[r²SCAN+rVV10] C14H14Cl2CuN2O2 (P-1, triclinic): stiffness coefficient c45 = 0.6 GPa, stiffness coefficient c46 = -1.6 GPa, stiffness coefficient c56 = 2.5 GPa
[DFT (r2SCAN)] lithium americium oxide Li5AmO5 (C2/m, monoclinic): net spin moment = 0.0 μB/atom
[DFT (r2SCAN)] Sc6PdAs2Se3 (C2/m): L* (CIELAB colour) = 62, CIELAB a* (+ red, − green) = -5, b* coordinate in CIELAB colour space = -3, CIELAB chroma C* = 6
[r²SCAN+D3(BJ)-ATM] Pt2Cu3Al2 intermetallic (R3m, rhombohedral), neutral V_Cu center (next to 6 Al and 6 Cu), supercell of 28 atoms: density of states within about 0.4 eV of the Fermi energy = 0.416 states/eV per atom
[DFT (r2SCAN)] magnesium vanadium nitride Mg2VN3 (C2/c, monoclinic), (110) surface plane, Mg-terminated, with N and Mg beneath, from the bulk band edges: valence band maximum below the vacuum level = 3.5 eV
[r²SCAN+rVV10] In4Sn3O12 (P-1): V/N = 12 Å³/atom
[r²SCAN+U] copper manganese chromium oxide CuMn2CrO6 (P1, triclinic): √⟨u²⟩ per Cartesian component for Cu at 298 K = 0.071 Å, √⟨u²⟩ per Cartesian component for Mn at 298 K = 0.060 Å, √⟨u²⟩ per Cartesian component for Cr at 298 K = 0.058 Å, √⟨u²⟩ per Cartesian component for O at 298 K = 0.071 Å
[DFT (r2SCAN)] potassium silver zinc fluoride K3AgZn2F9 (P-3m1, trigonal): K 3p electron count per atom (filled states) = 6.0, potassium 3p band centre (filled states only, Fermi level at zero) = -11.97 eV, Ag 4d electron count per atom (filled states) = 9.4, silver 4d band centre (filled states only, Fermi level at zero) = -2.76 eV, Zn 3d electron count per atom (filled states) = 9.9, zinc 3d band centre (filled states only, Fermi level at zero) = -4.42 eV
[r²SCAN+rVV10] ReTe2 (rhenium ditelluride) (P-1, triclinic): me* = 1.10 m_0
[DFT (r2SCAN)] CaSc2ZrO6 (R3): αe = 5.83, hole Fröhlich coupling constant = 4.47, hole-polaron binding energy Eb = 393 meV, mean polar LO phonon energy = 82 meV
[r²SCAN with HSE06 band edges] zirconium rhodium antimonide ZrRhSb (F-43m, cubic), V_Sb center: zero-phonon transition energy for hole capture by the q = -1 defect = 0.81 eV, Franck–Condon relaxation energy on hole trapping by the -1 charge state = 0.09 eV, luminescence band maximum for radiative capture of a hole by the defect with charge -1 = 0.72 eV, free-to-bound emission linewidth at 300 K (hole capture in charge state -1) = 0.16 eV
[DFT (r2SCAN)] BaFe2OS2 (Pmmn, orthorhombic): B0 = 55 GPa